First-principles data

hybrid DFT (HSE06) run on K4Na2PBi (#187) finished: calculated energy band gap = 0.47 eV
hybrid DFT (HSE06) run on In0.2Lu1.8Si2O7 (#12), substitutionally disordered alloy finished: calculated energy band gap = 6.04 eV
hybrid DFT (HSE06) run on BAs0.762P0.238O4 (#82), substitutionally disordered alloy finished: calculated energy band gap = 7.08 eV
hybrid DFT (HSE06) run on BeZnSi2As4 (#121) finished: calculated energy band gap = 1.17 eV
hybrid DFT (HSE06) run on Cd3PbS2Te2 (R3m), on the lattice of Cd3HgS2Te2 finished: calculated energy band gap = 1.28 eV
GW (G₀W₀@r2SCAN) run on Y6MoO12 (#148) finished: calculated energy band gap = 4.30 eV
r2SCANh run on FrNa2AsS4 (#121) finished: calculated energy band gap = 3.15 eV
hybrid DFT (HSE06) run on AlSc2CSn (P4/mmm) finished: calculated energy band gap = 0.00 eV
rVV10 run on SnCl2 (#12) finished: calculated energy band gap = 1.99 eV [experiment: SnCl2 (Pnma): band gap = 3.9 eV]
DFT (PBEsol) run on BaGa2Al4 (#65) finished: calculated energy band gap = 0.00 eV
r2SCAN+rVV10 run on VSe (R-3m) finished: calculated energy band gap = 1.08 eV
hybrid DFT (HSE06) run on Rb3NpSe4 (#13) finished: calculated energy band gap = 0.98 eV
DFT (PBEsol) run on Co2RhNi3Mg6 (#71), ε_biax = -2% in the (001) plane finished: calculated energy band gap = 0.00 eV
DFT (r2SCAN) run on YAcPuO6 (#163) finished: calculated energy band gap = 0.80 eV
HISS run on YCoAl2, thin (001)-oriented layer, around 14 Å in thickness finished: calculated energy band gap = 0.00 eV
hybrid DFT (HSE06) run on Ca2MoO4 (#61) finished: calculated energy band gap = 1.70 eV
hybrid DFT (HSE06) run on Cs2CuScBr6 (#225) finished: calculated energy band gap = 3.48 eV
hybrid DFT (HSE06) run on LiNCO (R-3) finished: calculated energy band gap = 6.49 eV
AM05 run on beta-MoB (#63), (100) face, thickness t = 4.7 Å finished: calculated energy band gap = 0.00 eV [experiment: bulk MoB (β, Cmcm): band gap = 0 eV (metallic, no gap)]
hybrid DFT (HSE06) run on Ba2NiF6 (#64) finished: calculated energy band gap = 4.68 eV
hybrid DFT (HSE06) run on Sn3HgS4 (Cmmm) finished: calculated energy band gap = 0.00 eV
hybrid DFT (HSE06) run on KCuTiBr6 (#5) finished: calculated energy band gap = 1.82 eV
hybrid DFT (HSE06) run on BaZn3In2O7 (#186) finished: calculated energy band gap = 2.67 eV
hybrid DFT (HSE06) run on NiPtBi3 (P21/m), at 2 GPa finished: calculated energy band gap = 0.00 eV